DFT results

formula	space group	theory	result
Y<sub>2</sub>MgRhO<sub>6</sub>	R3, no. 146	r2SCAN meta-GGA	mean Bader basin volume V<sub>Bader</sub> of Y 12.7 Å3; mean Bader basin volume V<sub>Bader</sub> of Mg 4.4 Å3; mean Bader basin volume V<sub>Bader</sub> of Rh 10.8 Å3; mean Bader basin volume V<sub>Bader</sub> of O 12.8 Å3
FrReF<sub>6</sub>	R-3m, no. 166	r2SCAN meta-GGA	mean Bader basin volume V<sub>Bader</sub> of Fr 40.5 Å3; mean Bader basin volume V<sub>Bader</sub> of Re 10.2 Å3; mean Bader basin volume V<sub>Bader</sub> of F 17.3 Å3
Ca<sub>3</sub>In	P6<sub>3</sub>/mmc, no. 194	r2SCAN meta-GGA	mean Bader basin volume V<sub>Bader</sub> of Ca 20.0 Å3; mean Bader basin volume V<sub>Bader</sub> of In 76.3 Å3
ZrPdAs	Pmmn, no. 59	r2SCAN meta-GGA	mean Bader basin volume V<sub>Bader</sub> of Zr 14.5 Å3; mean Bader basin volume V<sub>Bader</sub> of Pd 17.9 Å3; mean Bader basin volume V<sub>Bader</sub> of As 19.3 Å3
Ni<sub>7</sub>Pt<sub>5</sub>	P2, no. 3	r2SCAN meta-GGA	mean Bader basin volume V<sub>Bader</sub> of Pt 16.3 Å3
FeCoGa<sub>2</sub>	P4/mmm, no. 123	r2SCAN meta-GGA	mean Bader basin volume V<sub>Bader</sub> of Fe 11.7 Å3; mean Bader basin volume V<sub>Bader</sub> of Co 12.2 Å3; mean Bader basin volume V<sub>Bader</sub> of Ga 12.2 Å3
SrMg14CoO16	Pmmm	r2SCAN+U	mean Bader basin volume V<sub>Bader</sub> of Sr 12.9 Å3; mean Bader basin volume V<sub>Bader</sub> of Mg 4.7 Å3; mean Bader basin volume V<sub>Bader</sub> of Co 8.9 Å3; mean Bader basin volume V<sub>Bader</sub> of O 14.5 Å3
LaRhPF	P4/nmm, no. 129	r2SCAN meta-GGA	mean Bader basin volume V<sub>Bader</sub> of La 19.6 Å3; mean Bader basin volume V<sub>Bader</sub> of Rh 15.9 Å3; mean Bader basin volume V<sub>Bader</sub> of P 19.2 Å3; mean Bader basin volume V<sub>Bader</sub> of F 12.8 Å3
Ba<sub>6</sub>AsN<sub>2</sub>Br<sub>3</sub>	C2/m, no. 12	r2SCAN+rVV10	mean Bader basin volume V<sub>Bader</sub> of Ba 28.4 Å3; mean Bader basin volume V<sub>Bader</sub> of As 42.9 Å3; mean Bader basin volume V<sub>Bader</sub> of N 22.2 Å3; mean Bader basin volume V<sub>Bader</sub> of Br 40.7 Å3
Pt13Cu3	Amm2	r2SCAN meta-GGA	mean Bader basin volume V<sub>Bader</sub> of Pt 15.7 Å3; mean Bader basin volume V<sub>Bader</sub> of Cu 10.2 Å3
NaEuFeH<sub>6</sub>	F-43m, no. 216	r2SCAN meta-GGA	mean Bader basin volume V<sub>Bader</sub> of Na 8.6 Å3; mean Bader basin volume V<sub>Bader</sub> of Eu 18.5 Å3; mean Bader basin volume V<sub>Bader</sub> of Fe 10.8 Å3; mean Bader basin volume V<sub>Bader</sub> of H 8.6 Å3
MgPdSi	P2<sub>1</sub>/c, no. 14	r2SCAN meta-GGA	mean Bader basin volume V<sub>Bader</sub> of Mg 6.2 Å3; mean Bader basin volume V<sub>Bader</sub> of Pd 24.5 Å3; mean Bader basin volume V<sub>Bader</sub> of Si 18.5 Å3
BaPd<sub>3</sub>	R-3m, no. 166	r2SCAN meta-GGA	mean Bader basin volume V<sub>Bader</sub> of Ba 23.2 Å3; mean Bader basin volume V<sub>Bader</sub> of Pd 19.4 Å3
RbAgThS3	Cmcm	r2SCAN+rVV10	mean Bader basin volume V<sub>Bader</sub> of Rb 27.5 Å3; mean Bader basin volume V<sub>Bader</sub> of Ag 19.9 Å3; mean Bader basin volume V<sub>Bader</sub> of Th 20.6 Å3; mean Bader basin volume V<sub>Bader</sub> of S 30.9 Å3
ordered Ba<sub>0.5</sub>Ca<sub>0.5</sub>P<sub>2</sub>O<sub>6</sub>	P2<sub>1</sub>/c, no. 14	r2SCAN meta-GGA	mean Bader basin volume V<sub>Bader</sub> of Ba 24.9 Å3; mean Bader basin volume V<sub>Bader</sub> of Ca 12.2 Å3; mean Bader basin volume V<sub>Bader</sub> of P 2.9 Å3; mean Bader basin volume V<sub>Bader</sub> of O 16.9 Å3
La<sub>2</sub>Ag<sub>5</sub>Al<sub>5</sub>	Pmmm, no. 47	r2SCAN meta-GGA	mean Bader basin volume V<sub>Bader</sub> of La 22.9 Å3; mean Bader basin volume V<sub>Bader</sub> of Ag 22.8 Å3; mean Bader basin volume V<sub>Bader</sub> of Al 16.0 Å3
Cr<sub>5</sub>Rh	Cmmm, no. 65	r2SCAN meta-GGA	mean Bader basin volume V<sub>Bader</sub> of Cr 12.4 Å3; mean Bader basin volume V<sub>Bader</sub> of Rh 18.3 Å3
Ti<sub>3</sub>SnCN	P-3m1, no. 164	r2SCAN meta-GGA	mean Bader basin volume V<sub>Bader</sub> of Ti 9.2 Å3; mean Bader basin volume V<sub>Bader</sub> of Sn 25.1 Å3; mean Bader basin volume V<sub>Bader</sub> of C 13.1 Å3; mean Bader basin volume V<sub>Bader</sub> of N 12.0 Å3
RbPaPuO<sub>6</sub>	Imma, no. 74	r2SCAN meta-GGA	mean Bader basin volume V<sub>Bader</sub> of Rb 33.0 Å3; mean Bader basin volume V<sub>Bader</sub> of Pa 15.9 Å3; mean Bader basin volume V<sub>Bader</sub> of Pu 13.9 Å3; mean Bader basin volume V<sub>Bader</sub> of O 17.8 Å3
hexagonal pentatitanium trisilicide	-	r2SCAN meta-GGA	mean Bader basin volume V<sub>Bader</sub> of Ti 11.4 Å3; mean Bader basin volume V<sub>Bader</sub> of Si 21.8 Å3
Ta<sub>2</sub>S<sub>8</sub>At	I422, no. 97	r2SCAN+rVV10	mean Bader basin volume V<sub>Bader</sub> of Ta 11.8 Å3; mean Bader basin volume V<sub>Bader</sub> of S 23.9 Å3; mean Bader basin volume V<sub>Bader</sub> of At 44.0 Å3
Cu<sub>4</sub>O(PO<sub>4</sub>)<sub>2</sub>	Pnma, no. 62	r2SCAN+U	mean Bader basin volume V<sub>Bader</sub> of Cu 10.7 Å3; mean Bader basin volume V<sub>Bader</sub> of P 2.8 Å3; mean Bader basin volume V<sub>Bader</sub> of O 13.6 Å3
RbVBr<sub>3</sub>	P6<sub>3</sub>/mmc, no. 194	r2SCAN+U+rVV10	mean Bader basin volume V<sub>Bader</sub> of Rb 29.3 Å3; mean Bader basin volume V<sub>Bader</sub> of V 11.7 Å3; mean Bader basin volume V<sub>Bader</sub> of Br 35.6 Å3
delta-ATH	-	r2SCAN meta-GGA	mean Bader basin volume V<sub>Bader</sub> of Al 3.2 Å3; mean Bader basin volume V<sub>Bader</sub> of O 13.0 Å3; mean Bader basin volume V<sub>Bader</sub> of H 1.5 Å3
La<sub>2</sub>Pt<sub>6</sub>GaSi	Pmmn, no. 59	r2SCAN meta-GGA	mean Bader basin volume V<sub>Bader</sub> of La 20.7 Å3; mean Bader basin volume V<sub>Bader</sub> of Pt 22.4 Å3; mean Bader basin volume V<sub>Bader</sub> of Ga 13.4 Å3; mean Bader basin volume V<sub>Bader</sub> of Si 10.0 Å3
La3GeSe2	Immm	r2SCAN+rVV10	mean Bader basin volume V<sub>Bader</sub> of La 23.6 Å3; mean Bader basin volume V<sub>Bader</sub> of Ge 36.4 Å3; mean Bader basin volume V<sub>Bader</sub> of Se 33.7 Å3
RhPd<sub>15</sub>Cu<sub>4</sub>	P4/mmm, no. 123	r2SCAN meta-GGA	mean Bader basin volume V<sub>Bader</sub> of Rh 14.7 Å3; mean Bader basin volume V<sub>Bader</sub> of Pd 15.1 Å3; mean Bader basin volume V<sub>Bader</sub> of Cu 11.2 Å3
PtRuO<sub>4</sub>	I4<sub>1</sub>md, no. 109	r2SCAN meta-GGA	mean Bader basin volume V<sub>Bader</sub> of Pt 12.3 Å3; mean Bader basin volume V<sub>Bader</sub> of Ru 10.7 Å3; mean Bader basin volume V<sub>Bader</sub> of O 10.3 Å3
BaY2F8	P4/mmm	r2SCAN meta-GGA	mean Bader basin volume V<sub>Bader</sub> of Ba 24.9 Å3; mean Bader basin volume V<sub>Bader</sub> of Y 12.0 Å3; mean Bader basin volume V<sub>Bader</sub> of F 15.1 Å3
Hf<sub>2</sub>Ti<sub>3</sub>Ga<sub>4</sub>	P2<sub>1</sub>/c, no. 14	r2SCAN meta-GGA	mean Bader basin volume V<sub>Bader</sub> of Hf 16.3 Å3; mean Bader basin volume V<sub>Bader</sub> of Ti 11.7 Å3; mean Bader basin volume V<sub>Bader</sub> of Ga 21.9 Å3
C<sub>8</sub>H<sub>14</sub>CoO<sub>12</sub>	P-1, no. 2	r2SCAN+U+rVV10	mean Bader basin volume V<sub>Bader</sub> of Co 9.3 Å3; mean Bader basin volume V<sub>Bader</sub> of H 2.9 Å3; mean Bader basin volume V<sub>Bader</sub> of C 7.8 Å3; mean Bader basin volume V<sub>Bader</sub> of O 15.5 Å3
Sr<sub>3</sub>YCrO<sub>6</sub>	R-3c, no. 167	r2SCAN+U	mean Bader basin volume V<sub>Bader</sub> of Sr 16.3 Å3; mean Bader basin volume V<sub>Bader</sub> of Y 12.9 Å3; mean Bader basin volume V<sub>Bader</sub> of Cr 7.7 Å3; mean Bader basin volume V<sub>Bader</sub> of O 14.3 Å3